Simulation summary

| Formula | Space group | Method | Remark | Result |
|---|---|---|---|---|
| LiBeSb | P63mc | r2SCAN | - | unit cell volume (6 atoms) 101.5 Å³; volume per atom 16.92 Å³ |
| InBAl2N4 | Pmm2 | PET-MAD-S 1.6 (machine-learned potential) | - | volume of the unit cell (Z = 1) 84.51 Å³; volume per atom 10.56 Å³ |
| BaMgTi₂O₆ (barium magnesium titanium oxide) | No. 146 | r2SCAN | - | unit cell volume (hexagonal axes) 359.1 Å³; number of formula units Z 3 |
| RuGa | Pnma | PBEsol | - | cell volume (8 atoms) 115.7 Å³ |
| TiIr₂Al₃ intermetallic | No. 164 | PBE | - | volume of the conventional unit cell (6 atoms) 91.15 Å³ |
| fluorite-type SnO₂ | - | r2SCAN | - | volume of the conventional unit cell (12 atoms) 130.1 Å³ |
| ZnHgC₄N₄Se₃S | No. 1 | MACE-MPA-0 (machine-learned potential) | doubtful: it relaxed to a cell whose proportions differ from the given one's by over 8% | conventional cell volume (14 atoms) 349.8 Å³ |
| Y₂MgNSe₂F | No. 11 | r2SCAN+rVV10 | - | unit cell volume 266.1 Å³; number of atoms in the cell 14 |
| TaGa intermetallic | No. 65 | LDA | - | unit cell volume (Z = 2) 62.76 Å³; volume per atom 15.69 Å³ |
| α-Al₂O₃ | No. 167 | r2SCAN | - | unit cell volume (hexagonal axes, 30 atoms) 254.4 Å³ |
| CuVO₃ (copper vanadium oxide) | No. 167 | r2SCAN | - | conventional cell volume (hexagonal axes, 30 atoms) 286.5 Å³; volume per atom 9.550 Å³ |
| V2CSe | P63/mmc | r2SCAN | - | cell volume (8 atoms) 98.16 Å³; volume per atom 12.27 Å³ |
| Sn3WO6 | C2/c | HSEsol | - | unit cell volume (Z = 8) 1306 Å³ |
| CuPt4 | I4/m | r2SCAN | - | unit cell volume (10 atoms) 146.3 Å³ |
| Ag₂GeTe₃ | No. 8 | PBEsol | - | unit-cell volume 363.7 Å³; number of formula units Z 2 |
| Cs₂K₂TeO₅ | No. 136 | r2SCANh | - | cell volume 805.6 Å³; number of formula units Z 4 |